First-principles data

Compound & Space group & Theory & Result \\
\hline
FeCo2Ni & P4/mmm, tetragonal & MACE-MPA-0 (machine-learned potential) & unit cell volume (Z = 1) 45.05 Å³; volume per atom 11.26 Å³ \\
NaPd3H & Pm-3m, cubic & r²SCAN & unit cell volume (5 atoms) 65.50 Å³ \\
YScTa2Ir4Sb3P & Pm & GGA-PBEsol & unit cell volume 239.0 Å³; number of atoms in the cell 12 \\
Y2In3BAs6 & Cm, monoclinic & GGA-PBE & unit cell volume (Z = 2) 644.1 Å³ \\
Ca4BiTeSBr & I-4m2, tetragonal & HSE & unit cell volume 479.3 Å³; number of formula units Z 2; volume per atom 29.95 Å³ \\
MnFe2Ni & P3m1 & MEAM (force field) & unit cell volume (Z = 1) 46.98 Å³ \\
zirconia (ZrO2) & P42/nmc, tetragonal & SevenNet-0 (machine-learned potential) & unit cell volume 70.50 Å³; number of formula units Z 2; volume per atom 11.75 Å³ \\
Pd4Te5Se3 & R3, rhombohedral & r²SCAN & unit cell volume (hexagonal axes) 835.3 Å³; number of formula units Z 3; volume per atom 23.20 Å³ \\